Calculated properties

Calculations on ordered In<sub>0.5</sub>Al<sub>0.5</sub>N in R-3m (+1.6% biaxial strain in the (11-20) plane, other dimensions held) with GGA-PBEsol yield a ΔE vs. the undeformed cell of 8.019 meV/atom and an average in-plane normal stress (+ tensile, − compressive) of 7.837 GPa.
With r2SCAN+rVV10, we obtain for BaCu in P63/mmc a principal EFG component V<sub>zz</sub> at the Ba site of -2.85 ×10²¹ V/m², an electric field gradient asymmetry η at the barium nucleus of 0.00, a Ba NQCC (absolute value) of 16.3 MHz and a highest-frequency Ba NQR line of 8.14 MHz.
Calculations on the Sn<sub>In</sub> defect in zinc-blende indium phosphide in F-43m (in the growth that favours it most) with r2SCAN+rVV10 with HSE06 band edges (remark: further charges may be stable) yield an E<sub>f</sub>(q = +1, E<sub>F</sub> = E<sub>VBM</sub>) of -0.77 eV and an E<sub>f</sub>(q = 0, E<sub>F</sub> = E<sub>VBM</sub>) of 0.64 eV.
Calculations on Cu(HSeO<sub>3</sub>)<sub>2</sub> (copper(II) hydrogen selenite) in P2<sub>1</sub>/c with r²SCAN yield a hole effective mass along [010] of 6.3 m₀ and a hole effective mass along the a axis of 16 m₀.
Calculations on KTlGa2Cl8 in R-3 with r2SCAN+rVV10 shifted to the HSE06 gap yield a long-wavelength index of refraction of 1.73, an optical permittivity ε<sub>opt</sub> of 2.98, a refractive index at a wavelength of 589 nm of 1.75, a double refraction at long wavelengths of 0.008, a birefringence Δn at 589 nm of 0.008 and an Abbe number V<sub>d</sub> of 39.
Calculations on CaPdF<sub>4</sub> in I4/mcm (at 600 K) with r²SCAN yield a 50% thermal conductivity accumulation frequency of 63 cm^-1 and a 90% thermal conductivity accumulation frequency of 192 cm^-1.
With GGA-PBEsol, we obtain for Y2ScAg3O6 in C2/m a Θ<sub>D</sub> (elastic) of 326.1 K.
Calculations on LiScTeS4 in Imma with r²SCAN yield an energy separation ΔE to the next valence band of 0.30 eV.
With r2SCAN+rVV10, we obtain for Na<sub>3</sub>N (sodium nitride) in Pm-3m an absorptive part of the interband relative permittivity at 3 eV of 5.8 and an absorptive part of the interband relative permittivity at 5 eV of 1.2.
Calculations on BaFe<sub>2</sub>Se<sub>3</sub> in Pmc2<sub>1</sub> with r2SCAN+rVV10 yield a 44 component of the elastic stiffness tensor in Voigt notation of 22.6 GPa, a 55 component of the elastic stiffness tensor in Voigt notation of 19.1 GPa and a 66 component of the elastic stiffness tensor in Voigt notation of 24.5 GPa.
With r²SCAN, we obtain for Ni<sub>2</sub>BeSi<sub>2</sub> in P-3m1 a 300 K resistivity of 8-nm-wide square nanowires calculated with the r²SCAN functional of 21.9 micro-ohm cm.
With GGA-PBEsol, we obtain for SrMg<sub>4</sub>Ge<sub>3</sub> in P4/mmm (remark: without LO-TO splitting) a maximum zone-center phonon frequency (no LO-TO splitting) of 289 cm^-1.